Calculations on Ge3O2Sc4Y2 [I4/mmm] with r2SCAN yield an unscreened free-carrier plasma energy ħω_p of 2.10 eV, a minimum principal-axis bare plasma energy ħω_p,min of 1.25 eV, a lowest plasmon energy ħω_pl of 15.28 eV, a solar absorptance αs (opaque) of 58 %, a T_vis of a 10 nm film of 33 % and an energy width ΔE of the hyperbolic window of 0.00 eV.
With r2SCAN, we obtain for RhSi2Ti [Pnma] an unscreened free-carrier plasma energy ħω_p of 2.58 eV, a minimum principal-axis bare plasma energy ħω_p,min of 1.56 eV, a lowest plasmon energy ħω_pl of 20.31 eV, a solar absorptance αs (opaque) of 48 %, a T_vis of a 10 nm film of 15 % and an energy width ΔE of the hyperbolic window of 0.00 eV.
With r2SCAN, we obtain for Au6GaMg2 [P4_2/mnm] an unscreened free-carrier plasma energy ħω_p of 5.85 eV, a minimum principal-axis bare plasma energy ħω_p,min of 5.32 eV, a localized surface plasmon resonance quality factor −ε1/ε2 at 633 nm of 1.6, a solar absorptance αs (opaque) of 21 %, a T_vis of a 10 nm film of 28 % and an energy width ΔE of the hyperbolic window of 0.00 eV.
Calculations on RhCu3 [Pm-3m] with r2SCAN yield an unscreened free-carrier plasma energy ħω_p of 5.13 eV, a localized surface plasmon resonance quality factor −ε1/ε2 at 633 nm of 0.53, a solar absorptance αs (opaque) of 32 %, a T_vis of a 10 nm film of 26 % and an absorptive part ε2 of the interband dielectric function averaged from 800 to 2500 nm of 41.
With r2SCAN, we obtain for V5Zn [C2/m] an unscreened free-carrier plasma energy ħω_p of 3.78 eV, a minimum principal-axis bare plasma energy ħω_p,min of 2.86 eV, a lowest plasmon energy ħω_pl of 16.55 eV, a localized surface plasmon resonance quality factor −ε1/ε2 at 633 nm of 0.09, a solar absorptance αs (opaque) of 37 % and a T_vis of a 10 nm film of 19 %.
With r2SCAN, we obtain for Ba3Cu3Zn8 [Immm] an unscreened free-carrier plasma energy ħω_p of 3.90 eV, a minimum principal-axis bare plasma energy ħω_p,min of 2.87 eV, a lowest plasmon energy ħω_pl of 9.57 eV, a localized surface plasmon resonance quality factor −ε1/ε2 at 633 nm of 0.48, a solar absorptance αs (opaque) of 39 % and a T_vis of a 10 nm film of 35 %.
Calculations on B2Pt8Si [C2/m] with r2SCAN yield an unscreened free-carrier plasma energy ħω_p of 5.10 eV, a minimum principal-axis bare plasma energy ħω_p,min of 4.36 eV, a lowest plasmon energy ħω_pl of 19.59 eV, a localized surface plasmon resonance quality factor −ε1/ε2 at 633 nm of 0.09, a solar absorptance αs (opaque) of 35 % and a T_vis of a 10 nm film of 21 %.
With r2SCAN, we obtain for CaHfNi4Si4 [P4/mmm] an unscreened free-carrier plasma energy ħω_p of 4.67 eV, a minimum principal-axis bare plasma energy ħω_p,min of 4.55 eV, a lowest plasmon energy ħω_pl of 17.82 eV, a localized surface plasmon resonance quality factor −ε1/ε2 at 633 nm of 0.23, a solar absorptance αs (opaque) of 42 % and a T_vis of a 10 nm film of 38 %.
With r2SCAN, we obtain for AuGa2Pd6 [Fmmm] an unscreened free-carrier plasma energy ħω_p of 5.97 eV, a minimum principal-axis bare plasma energy ħω_p,min of 5.69 eV, a localized surface plasmon resonance quality factor −ε1/ε2 at 633 nm of 0.52, a solar absorptance αs (opaque) of 34 %, a T_vis of a 10 nm film of 31 % and an energy width ΔE of the hyperbolic window of 0.00 eV.
With r2SCAN, we obtain for Al4Ni2ScY [Amm2] an unscreened free-carrier plasma energy ħω_p of 3.87 eV, a minimum principal-axis bare plasma energy ħω_p,min of 2.86 eV, a lowest plasmon energy ħω_pl of 15.05 eV, a localized surface plasmon resonance quality factor −ε1/ε2 at 633 nm of 0.11, a solar absorptance αs (opaque) of 44 % and a T_vis of a 10 nm film of 24 %.
Calculations on BaYCo4P4 [P4/mmm] with r2SCAN yield an unscreened free-carrier plasma energy ħω_p of 3.73 eV, a minimum principal-axis bare plasma energy ħω_p,min of 2.31 eV, a lowest plasmon energy ħω_pl of 17.63 eV, a solar absorptance αs (opaque) of 49 %, a T_vis of a 10 nm film of 36 % and an energy width ΔE of the hyperbolic window of 0.00 eV.
With r2SCAN, we obtain for Au2PtZn8 [C2/m] an unscreened free-carrier plasma energy ħω_p of 7.25 eV, a minimum principal-axis bare plasma energy ħω_p,min of 6.40 eV, a lowest plasmon energy ħω_pl of 12.74 eV, a localized surface plasmon resonance quality factor −ε1/ε2 at 633 nm of 1.2, a solar absorptance αs (opaque) of 24 % and a T_vis of a 10 nm film of 31 %.
With r2SCAN, we obtain for MgAuIn [P-62m] an unscreened free-carrier plasma energy ħω_p of 5.91 eV, a minimum principal-axis bare plasma energy ħω_p,min of 5.76 eV, a lowest plasmon energy ħω_pl of 11.00 eV, a localized surface plasmon resonance quality factor −ε1/ε2 at 633 nm of 0.51, a solar absorptance αs (opaque) of 26 % and a T_vis of a 10 nm film of 19 %.
With r2SCAN, we obtain for AuMg3Pt2Sc3 [P-62m] an unscreened free-carrier plasma energy ħω_p of 3.53 eV, a minimum principal-axis bare plasma energy ħω_p,min of 2.69 eV, a lowest plasmon energy ħω_pl of 5.13 eV, a localized surface plasmon resonance quality factor −ε1/ε2 at 633 nm of 0.48, a solar absorptance αs (opaque) of 36 % and a T_vis of a 10 nm film of 28 %.
With r2SCAN, we obtain for Hf3Pd2Zn [P4mm] an unscreened free-carrier plasma energy ħω_p of 3.18 eV, a minimum principal-axis bare plasma energy ħω_p,min of 2.35 eV, a lowest plasmon energy ħω_pl of 13.18 eV, a solar absorptance αs (opaque) of 43 %, a T_vis of a 10 nm film of 27 % and an energy width ΔE of the hyperbolic window of 0.00 eV.
Calculations on Ba3Au4Sb2 [C2/m] with r²SCAN+rVV10 yield an unscreened free-carrier plasma energy ħω_p of 3.02 eV, a minimum principal-axis bare plasma energy ħω_p,min of 0.67 eV, a lowest plasmon energy ħω_pl of 10.54 eV, a solar absorptance αs (opaque) of 56 %, a T_vis of a 10 nm film of 28 % and an energy width ΔE of the hyperbolic window of 0.35 eV.